Simulation summary

Ga2TeS [C2/m]; PET-OMAD-S+D3(BJ) (machine-learned potential); volume of the conventional unit cell 394.8 Å³; number of atoms in the cell 16
strontium cobalt ruthenium oxide (Sr2CoRuO6) [C2/m]; r2SCAN+U; volume of the conventional unit cell 239.4 Å³; number of formula units Z 2
(C6H4O2)(C6I2F4) [P-1]; r2SCAN+rVV10; volume of the conventional unit cell (24 atoms) 321.1 Å³; volume per atom 13.38 Å³
NiAs-type NiTe [P6_3/mmc]; DFT (PBEsol); volume of the conventional unit cell (4 atoms) 70.78 Å³; volume per atom 17.69 Å³
hafnium titanium oxide (HfTiO4) [Pc]; SevenNet-0 (machine-learned potential); volume of the conventional unit cell (12 atoms) 132.5 Å³
zinc nickel oxide (Zn2Ni2O5) [Cm]; r2SCAN+U; volume of the conventional unit cell (144 atoms) 1417 Å³
CaAgAs [P21/m]; DFT (r2SCAN); volume of the conventional unit cell 385.6 Å³; number of formula units Z 6
Sn2CGe [P-4m2]; LAK; volume of the conventional unit cell 182.6 Å³; number of atoms in the cell 8
Ba-Au compound BaAu5 [F-43m]; PET-MAD-S 1.6 (machine-learned potential); volume of the conventional unit cell 521.9 Å³; number of formula units Z 4
titanium tungsten oxide (Ti6WO3) [P6_3/mmc]; DFT (r2SCAN); volume of the conventional unit cell (20 atoms) 249.8 Å³
Ta2Nb2CN3 [Cm]; DFT-LDA; volume of the conventional unit cell (16 atoms) 205.7 Å³
PaO2(OH)·3H2O [P-1]; r2SCAN+rVV10; volume of the conventional unit cell (Z = 2) 253.4 Å³; volume per atom 9.050 Å³
Mg-Sc-Pt compound MgScPt [P-62m]; DFT (PBEsol); volume of the conventional unit cell 167.1 Å³; number of atoms in the cell 9
HfNI [Pmmn]; r2SCAN+D4; volume of the conventional unit cell 144.8 Å³; number of atoms in the cell 6
zirconium molybdenum nitride (ZrMo2N4) [P2_12_12_1]; DFT (r2SCAN); volume of the conventional unit cell 316.7 Å³; number of formula units Z 4
molybdenum oxide (Mo2O) [C2/m]; DFT (r2SCAN); volume of the conventional unit cell 145.9 Å³; number of formula units Z 4
FeSi-type CrSi; SevenNet-0 (machine-learned potential); volume of the conventional unit cell 97.03 Å³; number of formula units Z 4
La-Ga compound La13Ga2 [P-1]; DFT (r2SCAN); volume of the conventional unit cell 521.9 Å³; number of atoms in the cell 15
tantalum rhodium phosphide (TaRhP) [Pnma]; r2SCAN+D3(BJ)-ATM; volume of the conventional unit cell 167.5 Å³; number of formula units Z 4; volume per atom 13.96 Å³
La-Co-Zn compound LaCoZn [P-6m2]; WC; volume of the conventional unit cell 59.48 Å³; number of atoms in the cell 3
LiGaS2 [P-3m1]; PET-OMAD-S (machine-learned potential); volume of the conventional unit cell 64.79 Å³; number of atoms in the cell 4; volume per atom 16.20 Å³
calcium oxide (CaO2) [Pa-3]; DFT (r2SCAN); volume of the conventional unit cell (Z = 4) 158.5 Å³; volume per atom 13.21 Å³
cobalt nickel gallium germanide (CoNi3Ga4Ge4) [I-42m]; PET-OMat-S (machine-learned potential); volume of the conventional unit cell 356.2 Å³; number of formula units Z 2
PbHgS2 [R3m]; PET-MAD-S 1.6 (machine-learned potential); volume of the conventional unit cell (hexagonal axes) 731.4 Å³; number of atoms in the cell 24